Simulation summary

## CsIF8 in P4/nmm
r2SCAN shifted to the HSE06 gap results
long-wavelength index of refraction: 1.51
high-frequency dielectric constant ε∞: 2.29
n(589 nm): 1.53
long-wavelength birefringence: 0.035
Δn(589 nm): 0.038
Abbe number Vd: 49

## Fe6IrGe in R-3m
r2SCAN results
resistivity–mean free path product along the worst axis: 13.4 ×10⁻¹⁶ Ω m²
degree of spin polarization of the current: 76 %